When Pt1 Ru1 [Pm3̄m] is calculated with rev-vdW-DF2, the conventional cell volume (Z = 1) is 30.01 Å³.
We ran DFT-r2SCAN on N2 S3 Y4 [Pnnm] and found that its conventional cell volume is 366.5 Å³ and its number of atoms in the cell is 18.
When NCl [P-1] is calculated with r²SCAN+rVV10, the conventional cell volume (Z = 2) is 89.56 Å³ and the volume per atom is 22.39 Å³.
When Cs1 K1 P2 Pd1 [Cmcm] is calculated with r²SCAN+rVV10, the conventional cell volume (Z = 4) is 551.0 Å³.
When CoPtNi2GeSi [P4mm] is calculated with HSEsol, the conventional cell volume (Z = 1) is 71.24 Å³.
We ran r²SCAN+rVV10 on Cr1 K1 S2 [R3̄m] and found that its conventional cell volume (hexagonal axes) is 241.4 Å³ and its number of atoms in the cell is 12.
We ran r²SCAN+SOC on C4 Hf1 Ta3 [Pmmm] and found that its conventional cell volume (Z = 1) is 91.06 Å³.
When Bi4Ti3O12 [I-43d] is calculated with DFT-r2SCAN, the conventional cell volume is 1258 Å³ and the number of formula units Z is 4.
We ran DFT-PBEsol on Al6 As2 N3 P1 [Cm] and found that its conventional cell volume is 365.8 Å³, its number of formula units Z is 2 and its volume per atom is 15.24 Å³.
When Ca2 Ge1 O4 [P2₁/c] is calculated with DFT-r2SCAN, the conventional cell volume (Z = 4) is 365.4 Å³.
When Cu1 Fe1 H6 K2 [P4/mmm] is calculated with DFT-PBEsol, the conventional cell volume (Z = 1) is 105.3 Å³.
We ran DFT-r2SCAN on B2 Be1 Mn5 [I4/mcm] and found that its conventional cell volume is 310.1 Å³ and its number of formula units Z is 4.
When Mg1 O2 Sn1 [P2₁/m] is calculated with PBE+D3(BJ), the conventional cell volume (Z = 2) is 131.2 Å³.
When In4 P4 Se1 Zn1 [R3m] is calculated with r²SCAN+rVV10, the conventional cell volume (hexagonal axes, 30 atoms) is 749.4 Å³.
When Au1 La1 Sn1 Sr1 [F4̄3m] is calculated with DFT-r2SCAN, the conventional cell volume is 478.1 Å³ and the number of formula units Z is 4.
When LaScB2Se6 [R-3] is calculated with MACE-MPA-0 (machine-learned potential), the conventional cell volume (hexagonal axes, Z = 3) is 771.3 Å³.